Computed values

## CuSnF$_6$ (copper tin fluoride) (space group R-3)
revPBE results
volume of the conventional unit cell (hexagonal axes): 351.0 Å³
number of formula units Z: 3
volume per atom: 14.63 Å³

## Mo2CrPdN (space group P4/mmm)
GGA-PBEsol results
cell volume: 62.85 Å³
number of atoms in the cell: 5

## Mg$_3$ZnSe$_4$ (magnesium zinc selenide) (space group Pmn2$_1$)
r²SCAN results
volume of the unit cell: 406.7 Å³
number of formula units Z: 2
volume per atom: 25.42 Å³

## KRb2AgCr2O8 (space group No. 164)
vdW-DF-cx results
volume of the conventional unit cell: 233.2 Å³
number of formula units Z: 1

## Sm$_2$Ti$_2$O$_5$S$_2$ (space group I4/mmm)
r2SCAN+D3 results
cell volume V: 333.5 Å³
number of formula units Z: 2

## Nb$_4$CAs$_3$ (space group Pmmm)
GGA-PBEsol results
unit cell volume: 131.2 Å³
number of atoms in the cell: 8

## VCrMoMn3 (space group I4/mmm)
r²SCAN results
remark: doubtful: the cells may be in different spin or electronic states, so their differences needn't come from the stated change
unit cell volume (Z = 4): 348.2 Å³

## Hf$_4$Ti$_2$PdSb (hafnium titanium palladium antimonide) (space group Pm)
HSE results
conventional cell volume (8 atoms): 155.9 Å³

## C49 TiSi2 (space group Cmcm)
GGA-PBEsol results
unit-cell volume: 166.9 Å³
number of formula units Z: 4
volume per atom: 13.91 Å³

## Y$_3$Al$_2$InN$_6$ (yttrium aluminum indium nitride) (space group C2/m)
r²SCAN results
cell volume: 301.9 Å³
number of atoms in the cell: 24

## TaTe2 (space group C2/m)
r2SCAN+rVV10 results
unit cell volume (Z = 4): 318.8 Å³

## intermetallic CaMg$_2$La (space group Immm)
AM05 results
cell volume (Z = 2): 241.7 Å³
volume per atom: 30.21 Å³

## HfZrTi2As2 (space group Cmcm)
r2SCAN+SOC results
volume of the conventional unit cell (24 atoms): 418.9 Å³

## Y9Al5S21 (space group R3)
HSE results
cell volume V (hexagonal axes): 4389 Å³
number of formula units Z: 6
volume per atom: 20.90 Å³

## PaNF (space group R-3m)
r²SCAN results
unit cell volume (hexagonal axes): 261.4 Å³
number of formula units Z: 6
volume per atom: 14.52 Å³

## brucite MgH$_2$O$_2$ (space group P-3m1)
MACE-MPA-0+D3(BJ) (machine-learned potential) results
conventional cell volume: 39.96 Å³
number of formula units Z: 1

## intermetallic HgBi$_3$ (space group Pm-3m)
DFT-LDA results
conventional cell volume: 112.3 Å³
number of formula units Z: 1

## YGaCO (space group C2/m)
SevenNet-0 (machine-learned potential) results
unit cell volume: 222.3 Å³
number of atoms in the cell: 16

## Rb$_2$AsOF$_5$ (space group I4mm)
GGA-PBEsol results
volume of the conventional unit cell (Z = 2): 313.8 Å³

## AgInZnGeTe$_4$ (space group I-4)
GGA-PBEsol results
unit cell volume: 519.4 Å³
number of formula units Z: 2
volume per atom: 32.46 Å³

## GeSi2O6 (space group C2)
GGA-PBEsol results
unit-cell volume (18 atoms): 234.8 Å³

## cubic rubidium triiodoplumbate
AM05 results
conventional cell volume (Z = 1): 252.6 Å³

## Zr2Zn3 (space group I4/mmm)
r²SCAN results
unit cell volume (Z = 2): 173.9 Å³

## intermetallic CoAl$_3$ (space group P4$_2$/mnm)
r²SCAN results
unit cell volume (Z = 4): 239.4 Å³
volume per atom: 14.96 Å³